DFT results

r2SCAN predicts that a (201)-oriented surface of Ba2 Se3 Te3 (Cm, #8) has a specific surface energy of 0.32 J/m^2.
r2SCAN gives a (121)-oriented surface of S4 Y2 Zn1 (Pnma, #62) (S-terminated, with 2 S beneath) a specific surface energy of 0.71 J/m^2.
r2SCAN gives the (110) surface of Zr3Al2O (P4132) a specific surface energy of 1.86 J/m^2.
r2SCAN gives a (010)-oriented surface of Ag2 Ge1 Hg1 Se3 Te1 (P1, #1) (remark: perhaps lowered by a distortion) a specific surface energy of 0.24 J/m^2.
r2SCAN+U predicts that a (010)-oriented surface of Bi1 Fe1 O3 (Pcca, #54) has a specific surface energy of 0.73 J/m^2.
HISS gives a (010)-oriented surface of As3 Sn1 Zn2 (Cc, #9) (12.2 Å thick) (remark: doubtful: it includes the strain energy of another functional's geometry) a specific surface energy of 0.72 J/m^2.
r2SCAN gives a (101)-oriented surface of Al3 Te5 (Pnnm, #58) a specific surface energy of 0.30 J/m^2.
r2SCAN predicts that a (103)-oriented surface of Rh1 Zn5 (Immm, #71) (Rh1 Zn5-terminated, with Rh1 Zn5 beneath) has a specific surface energy of 1.13 J/m^2.
r2SCAN gives a (001)-oriented surface of As2 Cd1 (P4₁2₁2, #92) (15.5 Å thick) a specific surface energy of 0.35 J/m^2.
r2SCAN+rVV10 gives a (010)-oriented surface of Au1 Ni1 Sn4 (P2₁/c, #14) (12.7 Å thick) a specific surface energy of 0.68 J/m^2.
r2SCAN predicts that a (101̄1)-oriented surface of Ag1 Cu8 (R3̄, #148) (15.1 Å thick) has a specific surface energy of 1.80 J/m^2.
PBEsol predicts that the (100) surface of PdAu2Zn6 (C2/m) (8.3 Å film) has a specific surface energy of 1.31 J/m^2.
r2SCAN predicts that a (211)-oriented surface of Fe3 Li1 Ni12 (Im3̄m, #229) has a specific surface energy of 2.48 J/m^2.
r2SCAN predicts that a (110)-oriented surface of Al4 Fe5 Gd1 (Pmmm, #47) has a specific surface energy of 1.12 J/m^2.
r2SCAN+rVV10 predicts that a (113)-oriented surface of Cl1 Cs2 N3 (P4/mbm, #127) has a specific surface energy of 0.29 J/m^2.
r2SCAN predicts that a (110)-oriented surface of Sb4 V5 (I4/m, #87) (Sb-terminated, with V beneath) has a specific surface energy of 0.55 J/m^2.
r2SCAN+D4 gives a (011)-oriented surface of As1 Ge8 Te1 (Cmc2₁, #36) (remark: may be polar) a specific surface energy of 0.98 J/m^2.
r2SCAN predicts that a (221̄)-oriented surface of C2 N4 Si5 (Cm, #8) (remark: may be polar) has a specific surface energy of 3.04 J/m^2.
r2SCAN gives a (101̄0)-oriented surface of Li1 Sn4 (P6̄m2, #187) a specific surface energy of 0.34 J/m^2.
r2SCAN predicts that a (010)-oriented surface of Ra1 Tl1 (Cmcm, #63) has a specific surface energy of 0.25 J/m^2.
r2SCAN predicts that a (010)-oriented surface of Ba4 O1 Zn1 (Cmcm, #63) has a specific surface energy of 0.35 J/m^2.
r2SCAN predicts that the (110) surface of Rh8Ni (I4/mmm) (5.6 Å film) has a specific surface energy of 2.51 J/m^2.
optB88-vdW gives a (010)-oriented surface of Hf2 In3 Zr1 (Cmmm, #65) (6.6 Å thick) (remark: doubtful: it includes the strain energy of another functional's geometry) a specific surface energy of 1.44 J/m^2.
r2SCAN gives a (001)-oriented surface of Ba1 Ga2 Si4 (Cmc2₁, #36) a specific surface energy of 0.90 J/m^2.
r2SCAN predicts that a (116)-oriented surface of Mg5 Sb12 Sn6 Zn1 (I4̄, #82) has a specific surface energy of 0.49 J/m^2.
r2SCAN+rVV10 predicts that a (100)-oriented surface of O2 Se1 (P4₂/mbc, #135) (O-terminated, with O2 Se1 beneath) has a specific surface energy of 0.45 J/m^2.
MACE-MPA-0 (machine-learned potential) gives a (110)-oriented surface of Mo4 Rh1 V5 (P4/mmm, #123) (8.6 Å thick) a specific surface energy of 2.60 J/m^2.
r2SCAN+rVV10 gives a (001)-oriented surface of Ce1 K1 S4 Si1 (P2₁/m, #11) (K-terminated, with S beneath) a specific surface energy of 0.26 J/m^2.
vdW-DF3-opt1 predicts that a (110)-oriented surface of Cu2 Ge1 S2 Se2 Zn1 (Pmn2₁, #31) (10.0 Å thick) (remark: doubtful: it includes the strain energy of another functional's geometry) has a specific surface energy of 0.41 J/m^2.
HSE06 predicts that a (110)-oriented surface of Au3 Hf2 Rh1 (P4mm, #99) (7.4 Å thick) (remark: doubtful: it includes the strain energy of another functional's geometry) has a specific surface energy of 1.48 J/m^2.
HSE06 gives a (101̄0)-oriented surface of Ir1 Ni1 (R3̄m, #166) (4.6 Å thick) (remark: doubtful: it includes the strain energy of another functional's geometry) a specific surface energy of 2.80 J/m^2.
r2SCAN predicts that a (101̄0)-oriented surface of Ba1 Pd3 Sn2 (P6mm, #183) has a specific surface energy of 0.68 J/m^2.